Calculated properties

Within HSE06+D3(BJ), ZnBiBr in Cmcm is found to have an E_f of -0.46 eV atom⁻¹. Within r²SCAN, Ag2CdGeO4 in I-4, #82 is found to have an E_f of -1.02 eV atom⁻¹. Within r²SCAN, CaY3CuAu3Si4 in P-6m2, #187 is found to have an E_f of -0.80 eV atom⁻¹. Co2Ni3Al4 in Pmmm, #47 was studied in GGA-PBEsol, where its E_f equals -0.09 eV atom⁻¹. CaIn(PO4)2 in C2/m, #12 was studied in r²SCAN, where its E_f equals -2.40 eV atom⁻¹. Ti3Nb3Pt2 in Pmm2, #25 was studied in MACE-MPA-0 (machine-learned potential), where its E_f equals -0.54 eV atom⁻¹. AgHg2GaSe4 in I-42m, #121 was studied in r2SCAN+rVV10, where its E_f equals -0.37 eV atom⁻¹. Within GGA-PBEsol, ZnNi5 in P6/mmm, #191 is found to have an E_f of 0.17 eV atom⁻¹. Within r2SCAN+U, In3UI2Cl6 in C2/m, #12 is found to have an E_f of -1.31 eV atom⁻¹. Within r²SCAN, Ba2YPdO6 in Fm-3m, #225 is found to have an E_f of -2.39 eV atom⁻¹. Cu2Mn3O8 in C2/m, #12 was studied in HSE, where its E_f equals -1.35 eV atom⁻¹. Sb4AlNAs4 in I-4 was studied in rev-vdW-DF2, where its E_f equals 0.21 eV atom⁻¹.